CaMnOS [P6$_{3}$mc, hexagonal]
functional: HSE06
computed energy gap: 3.72 eV

SrLuGe$_{4}$N$_{7}$ [P6$_{3}$mc, hexagonal]
functional: r2SCAN
electron density-of-states effective mass: 0.26 m₀
effective density of states at the conduction band edge at 300 K: 3.4e+18 per cm³
CB1–CB2 separation: 0.66 eV
m$_{h}$: 2.3 m₀
hole density-of-states effective mass: 6.1 m₀
N$_{v}$ at 300 K: 3.8e+20 per cm³

Y$_{5}$Bi$_{4}$Se [R-3m, rhombohedral]
functional: r2SCAN+rVV10
shear modulus G: 39 GPa
modulus of elasticity in tension: 98 GPa

B2 ScAg [Pm-3m]
functional: WC
density of states within about 0.4 eV of the Fermi energy: 1.029 states/eV per atom